First-principles data

According to r²SCAN+U, the InMoO3(101) surface [#2] has a specific surface energy of 0.65 J m-2.
According to r2SCAN, La2InSn [#38] has a C11 of 96.8 GPa, a C12 of 38.9 GPa, a C13 of 28.7 GPa, a C22 of 83.0 GPa, a C23 of 35.1 GPa and a C33 of 105 GPa.
According to r²SCAN with HSE06 band edges, a cadmium self-interstitial (Cd_i) in CdSnF6 [#148] (in the growth regime where the defect forms most readily) (remark: further charges may be stable) has an energy of formation for net charge +2 with the electron chemical potential at the VBM of -7.86 eV.
According to r²SCAN with HSE06 band edges, a gallium monovacancy (VGa) in In7GaO12 [#15] has an unpaired-spin count for q = +2 of 1, an unpaired-spin count for q = +1 of 2, an unpaired-spin count for q = -2 of 1 and an unpaired-spin count for q = -3 of 0.00.
At the PBEsol level, HfPdNiAl [#216] shows an electronic density of states near the Fermi level (within about 0.4 eV) of 0.612 states/eV per atom.
According to r2SCAN, Ba2Ca6Ir [#225] has a real part of the relative permittivity at 633 nm of -3.3 and an absorptive part ε2 of the complex permittivity for 633 nm light of 8.6.
At the PBEsol level, Ta4P4Te3Se [#5] (remark: doubtful: it relaxed to a cell whose proportions differ from the given one's by over 8%) shows a polycrystalline P-wave velocity of 4.779 km/s, a transverse sound velocity vt of the polycrystalline aggregate of 2.763 km/s and a Debye temperature from elastic constants of 344.6 K.
At the r²SCAN+rVV10 level, La8Sb3Te4S [#166] shows an abs(CQ) for S of 0.771 MHz and a highest nuclear quadrupole resonance frequency of sulfur of 0.385 MHz.
According to r²SCAN with HSE06 band edges, Li on Ca's site in Ca3SeS2 [P-3m1] (site 2d at 1/3 2/3 0.33, in the growth that favours it most) (remark: further charges may be stable) has a defect formation energy at mid-gap of 0.11 eV.
At the r2SCAN level, InGa3AsBi3 [R3m] (on the lattice of InGa3AsSb3) shows a lowest Γ-point phonon frequency excluding acoustic modes (imaginary reported as negative) of 16.94 cm^-1.
According to r2SCAN, CaCo2B6 [#71] has a cell volume per atom of 8.8 Å³ per atom.
According to r2SCAN, Ca2MgSe3 [#71] (remark: without LO-TO splitting) has a maximum zone-center phonon frequency (no LO-TO splitting) of 225 cm^-1.
According to r2SCAN, Cu5O2(AsO4)2 [P-1] has a bulk/shear modulus ratio of 2.14, a vl of 5.33 km/s, a S-wave velocity VS of 2.86 km/s, an average sound speed v_avg of 3.19 km/s, a ΘD of 420 K and a κ_min of 1.2 W/(m·K).
According to LDA, Ni12AlAs3 [#123] (remark: doubtful: it includes the strain energy of another functional's geometry) has a heat of formation of -0.30 eV atom⁻¹.
At the HSE06 level, O 1s in perovskite bismuth indate [#33] shows a binding energy EB (E_VBM = 0) of 526.83 eV.
At the r2SCAN level, V6FePt [#200] shows a Curie–Weiss temperature of -137 K and a magnon bandwidth of 73 meV.
At the r2SCAN level, ThIrSi3 [I4mm] shows a N(EF) with SOC of 0.34 per eV per atom.
At the r²SCAN with spin–orbit coupling level, p-type carriers in Mg2Al2Te2S3 [#164] shows a S at carrier concentration 1e+18 cm⁻³ and T = 300 K of 415 μV K⁻¹, a S at carrier concentration 1e+19 cm⁻³ and T = 300 K of 221 μV K⁻¹, a S at carrier concentration 1e+20 cm⁻³ and T = 300 K of 77 μV K⁻¹ and a S at carrier concentration 1e+21 cm⁻³ and T = 300 K of 18 μV K⁻¹.
At the r²SCAN+rVV10 level, Li2WS4 [#121] shows a cell length a of 6.035 Å, a cell length c of 9.255 Å, a mass per unit volume of 3.211 g/cm³ and an average nearest-neighbor distance of 2.278 Å.
At the HSE06 with spin–orbit coupling level, p-type carriers in Ba2YInO5 [#36] (remark: The holes are so heavy that they may hop rather than move in bands, which the calculation assumes) shows a peak thermoelectric power factor per relaxation time at 600 K of 8.1 ×10¹⁰ W/(m K² s) and a peak thermoelectric power factor per relaxation time at 900 K of 9.0 ×10¹⁰ W/(m K² s).
According to HSE06, UPt2Sn [P63/mmc] (+2.4% biaxial strain in the (0001) plane) has a net magnetization of 0.57 μ_B/atom.
At the r2SCAN level, Zr29Y27Cu22Ti22 metallic glass (remark: a learned potential made the glass; not converged) shows a Seebeck coefficient at room temperature of 2.5 μV K⁻¹.
According to r2SCAN, V3Ge5 [#52] has a net magnetization of 0.05 μ_B/atom.
At the r2SCAN level, the TaWCo4(10-10) surface [#164] (4.0-Å-thick slab) (remark: doubtful) shows an electron work function of 4.19 eV.